When ordered BaCaZn0.75Cd0.25 in No. 8 is calculated with PBEsol, the unit-cell volume is 894.3 Å³ and the number of atoms in the cell is 24.
When Si2CGe in P3m1 is calculated with PET-OMat-S (machine-learned potential), the cell volume V (8 atoms) is 121.9 Å³.
We ran r²SCAN on HfCo2Ni3 in No. 160 and found that its volume of the unit cell (hexagonal axes, 18 atoms) is 221.4 Å³.
We ran rev-vdW-DF2 on ordered TiW0.5Mo0.5S4 in No. 44 and found that its unit cell volume is 441.6 Å³ and its number of atoms in the cell is 24.
We ran PET-MAD-S 1.6 (machine-learned potential) on RbCuZnSe2 in No. 67 and found that its unit-cell volume is 518.7 Å³, its number of atoms in the cell is 20 and its volume per atom is 25.94 Å³.
We ran Stillinger-Weber (force field) on ordered Cd0.4Zn0.6S0.8Se0.2 in No. 44 and found that its cell volume V is 445.3 Å³ and its number of atoms in the cell is 20.
When C7H7Cl2CuN7 in No. 2 is calculated with r2SCAN+rVV10, the cell volume is 563.5 Å³ and the number of atoms in the cell is 48.
When ordered Zr0.5Ti0.5O2 in No. 51 is calculated with PET-MAD-S 1.6+D3(BJ) (machine-learned potential), the cell volume V is 153.2 Å³, the number of atoms in the cell is 12 and the volume per atom is 12.76 Å³.
When Sc2Pt4GaAl in No. 164 is calculated with r²SCAN, the unit-cell volume is 136.1 Å³ and the number of formula units Z is 1.
We ran r²SCAN on MgPdNiIn in No. 216 and found that its conventional cell volume is 248.8 Å³, its number of atoms in the cell is 16 and its volume per atom is 15.55 Å³.
When Mn3Sb2O4I4 in Cmce is calculated with r2SCAN+U+rVV10, the unit cell volume (Z = 4) is 1325 Å³.
When orthorhombic SiSe2 is calculated with SevenNet-0+D3(BJ) (machine-learned potential) (remark: doubtful: it relaxed to a cell whose proportions differ from the given one's by over 8%), the volume of the unit cell (Z = 4) is 320.0 Å³.
We ran r²SCAN on Ba3Os5O15 in No. 127 and found that its unit cell volume (46 atoms) is 596.2 Å³.
When Al4P2AsSb in No. 156 is calculated with HSE06, the unit-cell volume is 184.6 Å³ and the number of formula units Z is 1.
When Ag8Ga7SbSe8S8 in No. 1 is calculated with r2SCANh, the cell volume is 752.0 Å³ and the number of formula units Z is 1.
When BaLaPd2P2 in P-3m1 is calculated with PBEsol, the volume of the conventional unit cell is 131.7 Å³ and the number of formula units Z is 1.
When Pt2MnGa in No. 225 is calculated with r²SCAN, the cell volume V is 236.9 Å³, the number of formula units Z is 4 and the volume per atom is 14.81 Å³.
When Lu2GaP3 in No. 187 is calculated with PET-OMat-S (machine-learned potential), the cell volume V (6 atoms) is 122.0 Å³.
We ran r²SCAN on Li2In3 in P4/mmm and found that its volume of the conventional unit cell (20 atoms) is 419.8 Å³.
We ran r²SCAN on Rb2Cu3MgF12 in No. 166 and found that its volume of the unit cell (hexagonal axes) is 775.4 Å³ and its number of formula units Z is 3.
We ran LDA on B2 RuGa in No. 221 and found that its unit cell volume is 26.19 Å³ and its number of formula units Z is 1.
We ran r²SCAN on Nb2CSe2 in R-3m and found that its unit cell volume (hexagonal axes) is 267.3 Å³, its number of formula units Z is 3 and its volume per atom is 17.82 Å³.
We ran MACE-MPA-0 (machine-learned potential) on HfTiN2 in P3m1 and found that its unit cell volume is 128.1 Å³ and its number of formula units Z is 3.
We ran PBEsol+U on AgZnVO4 in No. 82 and found that its unit cell volume is 210.7 Å³ and its number of formula units Z is 2.
When La4In in I4/m is calculated with r2SCAN+rVV10, the cell volume V (Z = 2) is 324.8 Å³ and the volume per atom is 32.48 Å³.
We ran PET-OMat-S (machine-learned potential) on Fe4CoSn in No. 123 and found that its cell volume is 76.66 Å³ and its number of atoms in the cell is 6.
We ran HSE06 on ordered EuMg0.5Zn0.5Al3 in No. 21 and found that its volume of the unit cell (20 atoms) is 439.2 Å³ and its volume per atom is 21.96 Å³.
When Eu2RuGe in Amm2 is calculated with r²SCAN, the cell volume V (Z = 2) is 201.8 Å³.
We ran r²SCAN on Sc2SiTe in No. 63 and found that its conventional cell volume is 353.8 Å³ and its number of atoms in the cell is 16.
We ran r²SCAN on La12Pb3Al in No. 123 and found that its unit cell volume is 517.9 Å³ and its number of formula units Z is 1.
We ran r²SCAN on BaPa2O6 in No. 155 and found that its unit-cell volume (hexagonal axes, 27 atoms) is 487.4 Å³ and its volume per atom is 18.05 Å³.
We ran r²SCAN on PbGe5 in No. 11 and found that its volume of the conventional unit cell is 307.4 Å³ and its number of formula units Z is 2.